{"compound": "WTi3N6", "space_group": "Cm, monoclinic", "method": "DFT (r2SCAN)", "density [g/cm³]": 5.28, "cohesive energy [eV/atom]": 6.34, "states at Fermi level [per eV per atom]": 0.24}
{"compound": "SnPdTb", "space_group": "Pnma, orthorhombic", "method": "DFT (r2SCAN)", "density [g/cm³]": 9.62, "energy above competing phases [meV/atom]": 7, "states at Fermi level [per eV per atom]": 0.45}